Computed values

Formula & Symmetry & Method & Drude plasma energy ħΩ_p [eV] & Square root of the mean-square Fermi velocity [×10⁵ m/s] & ρ0λ product [×10⁻¹⁶ Ω m²] & Minimum unscreened plasma frequency [eV] & Largest principal value of ωp [eV] & Product of resistivity and electron mean free path along the most favourable axis [×10⁻¹⁶ Ω m²] \\
\hline
Au3GeSb2 & I4/mmm & r²SCAN & 8.09 & 11.4 & 9.24 & 5.33 & 9.16 & 7.54 \\